Simulation summary

When Na3AuO [Pm-3m] (+1% biaxial strain in the (001) plane) is calculated with PBEsol on HSE06 bands+SOC, the electron mobility at 300 K (mean over directions) is 134.1 cm²/(V s), the electron mobility at 300 K (in the strained plane, on average) is 138.0 cm²/(V s), the electron mobility at 300 K (normal to the strained plane) is 126.3 cm²/(V s), the hole mobility at 300 K (mean over directions) is 21.59 cm²/(V s), the hole mobility at 300 K (in the strained plane, on average) is 22.62 cm²/(V s) and the hole mobility at 300 K (normal to the strained plane) is 19.53 cm²/(V s).
We ran PBEsol on HSE06 bands+SOC on CaZn2S2Te [P3m1] and found that its electron mobility at 300 K (mean over directions) is 218.6 cm²/(V s), its electron mobility at 300 K (in the basal plane) is 220.7 cm²/(V s), its electron mobility at 300 K (along c) is 214.5 cm²/(V s), its hole mobility at 300 K (mean over directions) is 59.94 cm²/(V s), its hole mobility at 300 K (in the basal plane) is 89.85 cm²/(V s) and its hole mobility at 300 K (along c) is 0.119 cm²/(V s).